DFT results

DFT (r2SCAN) predicts that neutral interstitial hydrogen (Hᵢ) in Ca₄GeSe₅ (I4) (supercell size: 30 atoms) (remark: doubtful) has a net spin magnetic moment per cell of 0.333 μ_B and a largest local spin magnetic moment μ_spin of 0.033 μ_B. r²SCAN shifted to the HSE06 gap gives Tl₃V₅O₁₄ (P31m) an ordinary index n_o at 589 nm (E ⊥ c) of 2.43 and a refractive index for 589 nm light polarised parallel to the c-axis of 2.31. r²SCAN+rVV10 gives a cubic VN(100)/monoclinic Nb₂O₅(100) junction (remark: this method failed a lab check: work of separation) an ideal work of separation of 1.56 J m-2. r²SCAN+rVV10 gives Sc₂HfSb₃ (I4/mmm) a reflectivity (450 nm) of 44 %, a reflectivity (550 nm) of 43 %, a reflectivity (633 nm) of 41 % and a reflectivity (650 nm) of 40 %. r²SCAN+rVV10 predicts that amorphous tantalum zirconium oxide (Zr/(Ta+Zr) = 0.22) (remark: a learned potential made the glass) has a mass density ρ_m of 7.234 g/cm3, a Young's modulus of 96.064 GPa, an average number of nearest neighbors per cation of 5.870, a mean nearest-neighbour bond distance of 2.007 angstrom and an energy of formation ΔE_f of -3.141 eV atom⁻¹. r²SCAN+rVV10 shifted to the HSE06 gap gives C₂₀H₁₄OS (P2₁/m) a computed onset energy in excess of the band gap E_g of 0.02 eV, an optical absorption edge at 10 μm⁻¹ (direct transitions only) of 2.26 eV, a direct absorption coefficient at 589 nm of 1.1 per μm and a η_max of an ideal 0.5 μm thick solar cell (direct transitions only) of 23.5 %. DFT (r2SCAN) gives La2MgZn6 (P-3m1) (remark: metallic, and in good metals electrons carry most of the heat) a bulk modulus divided by modulus of rigidity of 4.71, a longitudinal wave velocity of 3.51 km/s, a v_t of 1.43 km/s, an average sound velocity of 1.62 km/s, a T_D of 176 K and a κ_ph,min of 0.47 W/(m K). hybrid DFT (HSE06) predicts that Tl₂MnF₆ (F-43m) has a maximum magnetic moment on an individual atom of 4.25 μ_B, a magnetization of 0.00 T and an E(lowest non-FM order) − E(FM) of -16 meV per magnetic atom. r²SCAN+rVV10 predicts that a-AlTeOx (Al:Te = 42:58) (remark: a learned potential made the glass) has a clamped-ion relative permittivity of 3.73 and an ε_s of 12.7. r²SCAN+U gives CaCu₃Ga₂Nb₂O₁₂ (Pn-3) a volume per atom of 10.4 Å³ per atom. PET-MAD-S 1.6+D3(BJ) (machine-learned potential) gives XeF₄ (I4/m) a lowest zone-centre optic mode frequency (negative when imaginary) of 116.7 cm^-1. DFT (r2SCAN) predicts that Sr₂(SO₃)(SO₄) (Cm) has a second-order elastic constant C11 of 59.8 GPa, a second-order elastic constant C12 of 18.7 GPa, a second-order elastic constant C13 of 18.3 GPa, a second-order elastic constant C22 of 86.8 GPa, a second-order elastic constant C23 of 32.3 GPa and a second-order elastic constant C33 of 69.7 GPa. DFT-PBEsol gives PbSnMg₂Se₄ (R3m) (remark: doubtful: the gap is so narrow that the bands may be inverted) an effective mass of electrons of 0.26 mₑ. r²SCAN shifted to the HSE06 gap gives CrCmS₃ (Pnma) a computed onset energy in excess of the band gap E_g of 0.54 eV, an optical absorption edge at 10 μm⁻¹ (direct transitions only) of 2.13 eV, a direct absorption coefficient at 589 nm of 9.3 per μm and a η_max of an ideal 0.5 μm thick solar cell (direct transitions only) of 21.2 %. hybrid DFT (HSE06) predicts that La₂BiTh₂O₃NTe (Pmm2) has a volume per atom of 22.0 Å³ per atom. DFT (r2SCAN) predicts that YPt₄Ge₁₂ (Im-3) has an unscreened Drude plasma energy of 3.62 eV, an energy of the lowest plasmon mode of 17.36 eV, a percentage of solar radiation absorbed by an opaque slab of 39 %, a light transmittance τ_v of a 10 nm layer of 25 % and an average interband ε₂ between 800 and 2500 nm of 51. r²SCAN+rVV10 gives LaSnSe (P4/nmm) a CIELAB lightness of 64, a redness (a*) of 4, a CIELAB yellow-blue coordinate b* of -3 and a C* (CIELAB color) of 6. HSE06+SOC gives electrons in the conduction band of MgSnO₃ (I4/mcm) a (S²σ/τ)_max at T = 300 K of 2.1 ×10¹⁰ W/(m K² s), a (S²σ/τ)_max at T = 600 K of 5.9 ×10¹⁰ W/(m K² s) and a (S²σ/τ)_max at T = 900 K of 11 ×10¹⁰ W/(m K² s). MS1 predicts that TiZr₂C₂ (Immm) (+3% (001) biaxial strain) has a near-Fermi-level density of states (DOS, window half-width ≈ 0.2 eV) of 0.521 states/eV per atom. DFT (r2SCAN) gives Ta₅Cu (C2/m) a DOS(E_F) of 0.79 per eV per atom. OFR2 gives HfZrSn2As2 (I-4m2) (remark: doubtful: it includes the strain energy of another functional's geometry) an E − E(P4mm ordering) of -1.185 meV atom⁻¹. DFT (r2SCAN) predicts that K₂BiPuO₆ (Fm-3m) has an E_above_hull of 2 meV atom⁻¹, a cohesive energy of 4.50 eV atom⁻¹, a mass per unit volume of 6.53 g/cm3 and an energy of formation including the spin-orbit interaction of -2.082 eV atom⁻¹. hybrid DFT (HSE06) predicts that K4TlY3O8 (R-3m) has a computed energy gap including spin-orbit interaction of 3.01 eV. DFT (r2SCAN) gives FeZn2Al (I4/mmm) a second-order elastic constant C11 of 152 GPa, a second-order elastic constant C12 of 106 GPa, a second-order elastic constant C13 of 89.7 GPa, a second-order elastic constant C33 of 205 GPa, a second-order elastic constant C44 of 92.8 GPa and a second-order elastic constant C66 of 105 GPa. AM05 predicts that CoPt₂ (Immm) (↑↓↑↓ spin order) has a near-Fermi-level density of states (DOS, window half-width ≈ 0.4 eV) of 1.286 states/eV per atom and a largest local spin magnetic moment μ_spin of 1.946 μ_B. DFT (LDA) gives Y₃CuSiS₇ (P6₃) a computed largest energy gap near the Fermi level of 1.672 eV and a computed energy separation between the highest filled and lowest empty states of 1.672 eV. DFT (r2SCAN) gives Gd₅O₄(TeO₃)₂Cl₃ (C2/m) an E_above_hull of 0.0 meV atom⁻¹, a cohesive energy of 5.70 eV atom⁻¹, a mass per unit volume of 6.26 g/cm3 and an energy of formation including the spin-orbit interaction of -2.845 eV atom⁻¹. DFT (r2SCAN) predicts that Y₆Pt₁₃Ga₄ (Im-3m) has a reflectivity (450 nm) of 44 %, a reflectivity (550 nm) of 45 %, a reflectivity (633 nm) of 51 % and a reflectivity (650 nm) of 53 %. DFT (r2SCAN) gives CaAg6Ga4 (P-6m2) an ε_2 at 3 eV excluding the intraband (Drude) term of 7.3 and an ε_2 at 5 eV excluding the intraband (Drude) term of 4.7. HSE06+SOC gives electrons in the conduction band of black P (Cmce) a Seebeck coefficient at 600 K and a carrier concentration of 1e+18 cm⁻³ of -412 uV/K, a Seebeck coefficient at 600 K and a carrier concentration of 1e+19 cm⁻³ of -301 uV/K, a Seebeck coefficient at 600 K and a carrier concentration of 1e+20 cm⁻³ of -168 uV/K and a Seebeck coefficient at 600 K and a carrier concentration of 1e+21 cm⁻³ of -75 uV/K. DFT (r2SCAN) predicts that Rb₄KAg₃F₁₂ (I4/mmm) has an in-plane (ab) hole effective mass of 1.5 mₑ and a hole mass parallel to the c-axis of 8.9 mₑ. DFT (r2SCAN) predicts that V9Nb2 (C2/m) (at 6 GPa) has a near-Fermi-level density of states (DOS, window half-width ≈ 0.4 eV) of 1.485 states/eV per atom.